DFT results

[r²SCAN] hexagonal Na3Pd3In2 (No. 189): 450 nm reflectance = 53 %, 550 nm reflectance = 50 %, 633 nm reflectance = 48 %, 650 nm reflectance = 47 %
[r2SCAN with HSE06 band edges] monoclinic Hg2(AsO4)F (No. 15), Cl substituting for O (Cl_O), Wyckoff site 8f, x = 0.14, y = 0.3, z = 0.36, chemical potentials fixed by the decomposition phases: defect formation energy of the 0 charge state for EF at the valence band edge = 2.10 eV, defect formation energy of the -1 charge state for EF at the valence band edge = 4.90 eV
[r²SCAN] orthorhombic ordered MnAs0.25P0.75 (No. 25): elastic constant C11 = 130 GPa, elastic constant C13 = 30.6 GPa, elastic constant C23 = 49.2 GPa, elastic constant C33 = 131 GPa, elastic constant C44 = 67.5 GPa
[r²SCAN] monoclinic KMgCl3·6H2O (No. 15): potassium 3p occupation number per atom = 6.0, occupied K 3p band centre relative to the VBM = -11.06 eV, oxygen 2p occupation number per atom = 5.1, occupied O 2p band centre relative to the VBM = -3.25 eV, hydrogen 1s occupation number per atom = 0.4, occupied H 1s band centre relative to the VBM = -6.07 eV